Simulation summary

r²SCAN with spin–orbit coupling predicts that hole carriers in BaAgTeF (space group P4/nmm) has a thermopower at 300 K for a doping level of 1e+18 cm⁻³ of 488 uV/K, a thermopower at 300 K for a doping level of 1e+19 cm⁻³ of 292 uV/K, a thermopower at 300 K for a doping level of 1e+20 cm⁻³ of 107 uV/K and a thermopower at 300 K for a doping level of 1e+21 cm⁻³ of 32 uV/K.
r²SCAN with HSE06 band edges predicts that Pt on the Na site (Pt_Na) in Na2PtH6 (space group Fm-3m) has an E_ZPL (electron capture, initial charge +1) of 2.30 eV, a Franck-Condon shift dFC for capture of an electron by a center of charge +1 of 1.08 eV, an emission peak energy for radiative electron capture in charge state +1 of 1.22 eV and a 300 K emission peak width (FWHM) for capture of a CBM electron by the +1 charge state of 0.78 eV.
PET-OMAD-S (machine-learned potential) predicts that Zr2NbRh (space group P4/mmm) has a mean atomic volume of 18.3 A^3/atom.
DFT-r2SCAN gives Sc3RhSi3 (space group C2/m) a ⟨ε2^inter⟩ (800–2500 nm) of 31.
DFT-r2SCAN predicts that ScMg2Al (space group Pmmm) has an optical reflectivity R at 450 nm of 52 %, an optical reflectivity R at 550 nm of 58 %, an optical reflectivity R at 633 nm of 60 % and an optical reflectivity R at 650 nm of 61 %.
r²SCAN+rVV10 gives CsICl6 (space group C2/c) an energy above hull (E_hull) of 0.0 meV atom⁻¹, a cohesive energy Ec of 2.15 eV per atom, a calculated density of 3.31 g/cm^3 and a DFT+SOC formation energy of -0.882 eV per atom.
r²SCAN+rVV10 gives Mg3NF3 (100) deposited on cesium lead chloride (100) a work of separation of 0.800 J m-2, a shortest nearest-neighbour distance across the interface of 2.58 Å and an interface dipole Δ of -0.393 eV.
DFT-r2SCAN predicts that HoNiAl2 (space group Cmcm) has an intraband plasma frequency of 3.98 eV, an rms Fermi velocity ⟨v_F²⟩^(1/2) of 5.24 ×10⁵ m/s, a ρ·λ of 17.3 ×10⁻¹⁶ Ω m², a min. plasma freq. of 3.14 eV, a largest intraband plasma frequency of 4.83 eV and a best-axis ρλ of 11.9 ×10⁻¹⁶ Ω m².
rev-vdW-DF2 gives a (1 0 0)-oriented surface of SrMgAu5 (space group I-4m2) (14.3 Å film) a WF of 4.72 eV.
DFT-PBEsol gives Cr2WPt (space group Ama2) an average DOS within approximately ±0.4 eV of the Fermi level of 1.158 states/eV per atom, a spin polarization near the Fermi level of -3.29 %, a largest atomic spin magnetic moment of 0.740 Bohr magnetons and a mixing enthalpy with respect to Pm-3n Cr3Pt and Pm-3n W3Pt of 12.46 meV atom⁻¹.
DFT-r2SCAN predicts that Mn6Co5Ru (space group Immm) has an electric field gradient (EFG) Vzz at ruthenium nuclei of 1.04 ×10²¹ V/m², a Ru quadrupolar asymmetry parameter ηQ of 0.29, a magnitude of CQ(Ru) of 11.6 MHz and a highest-frequency Ru NQR line of 3.42 MHz.
DFT-r2SCAN predicts that CaScF5 (space group C2/c) has a hydrostatic pressure coefficient of the energy gap of 44.3 meV/GPa, a calculated ∂Eg/∂(ln V) of -3.25 eV, a calculated V(∂Eg^dir/∂V) of -2.92 eV and a bulk modulus (K) of 73.4 GPa.
DFT-r2SCAN gives a (11-21)-oriented surface of CaPd2B (space group P6222) a surface energy of 1.33 J m-2.
DFT-HSE06 predicts that RaSiSe3 (space group Pnma) has a calculated E_gap of 2.96 eV.
DFT-r2SCAN gives CaNi2Si (space group R-3m) a B0 of 91 GPa.
r²SCAN+U+rVV10 predicts that C12H24Ca2N6NiO24 (space group P-1) has a ⟨V_Bader⟩(Ca) of 11.5 Å3, a ⟨V_Bader⟩(Ni) of 8.9 Å3, a ⟨V_Bader⟩(C) of 7.1 Å3, a ⟨V_Bader⟩(O) of 16.5 Å3, a ⟨V_Bader⟩(N) of 10.7 Å3 and a ⟨V_Bader⟩(H) of 2.5 Å3.